Sr$_{2}$IrIn$_{8}$ (001) (P4/mmm, No. 123), SrIn termination above 2 In by r²SCAN → work function 2.89 eV
Cu3GaO6 (C2/m) by r²SCAN → volume 11.1 Å³/atom
trigonal Ta$_{2}$N(11$\bar{2}$$\bar{1}$)/tetragonal RuO$_{2}$(101) interface by r2SCAN+rVV10 → work of separation 4.40 J/m², shortest distance across 1.89 Å, contact potential -1.09 eV
Bi$_{8}$Se$_{9}$ (R$\bar{3}$m, No. 166) by r2SCAN+rVV10 → highest mode slope 2.5 cm-1/GPa, highest mode Gruneisen parameter 0.45, least Gruneisen parameter of modes from 50 cm-1 0.0, bulk modulus 32 GPa
RbAg2AuS2 (C2/m) by r2SCAN+rVV10 → hole mass (along b) 0.40 m_e, hole mass (at 8° from [101]) 0.45 m_e, hole mass (at 28° from [10−1]) 1.5 m_e
Y2CoZn3 (Cm) by r²SCAN → elastic constant (C11) 95.7 GPa, elastic constant (C12) 49.8 GPa, elastic constant (C13) 48.2 GPa, elastic constant (C22) 135 GPa, elastic constant (C23) 58.2 GPa, elastic constant (C33) 107 GPa
okayamalite (Ca$_{2}$B$_{2}$SiO$_{7}$) by HSE06+BSE → binding energy of the lowest direct exciton 0.806 eV, energy of the lowest bright exciton 7.053 eV, refractive index at 589 nm with excitons 1.782
Bi$_{2}$Cu$_{2}$HfO$_{4}$S$_{2}$ (I4/mmm, No. 139) by r²SCAN → distance to the next valence band 0.47 eV
Rb$_{2}$HgBrCl$_{3}$ (Immm, No. 71) by r2SCAN+rVV10 → distance to the next valence band 0.46 eV
γ-yttrium disilicate (P2$_{1}$/c, No. 14), point defect H$_\text{i}$ by r2SCAN, against HSE06's band edges → defect's donor level, below the conduction-band bottom 2.46 eV, defect's deepest level, from the nearer band edge 2.46 eV, defect's acceptor level, above the valence-band top 4.26 eV, formation energy of interstitial H⁺ at the valence-band top, from H2 gas -2.08 eV
Zr$_{4}$V$_{3}$CrAs$_{4}$ (102) (P2$_{1}$/m, No. 11) by r²SCAN → work function 3.89 eV
K2O2 (Immm) by r²SCAN → electron effective mass 0.81 m_e
NbV$_{2}$C$_{2}$ (11$\bar{2}$0) (R$\bar{3}$m, No. 166), 9.0 Å thick by DFT-LDA → work function 3.61 eV
In$_{2}$ScAlO$_{6}$ (R$\bar{3}$, No. 148) by GGA-PBEsol (remark: without LO-TO splitting) → highest zone-center phonon 665 cm-1
CaYB$_{4}$ (P6/mmm, No. 191), lattice parameters set to CaScB$_{4}$ values by HSE → computed band gap 0.00 eV
Ga$_{2}$AlN$_{3}$ (Imm2, No. 44), conduction-band electrons by r2SCAN + SOC → highest power factor over relaxation time (300 K) 2.0 ×10¹⁰ W/(m K² s), highest power factor over relaxation time (600 K) 5.4 ×10¹⁰ W/(m K² s), highest power factor over relaxation time (900 K) 9.7 ×10¹⁰ W/(m K² s)